DFT results

TaNb2Ge [P42/mmc]
functional: r²SCAN
unit cell volume: 136.3 Å³
number of atoms in the cell: 8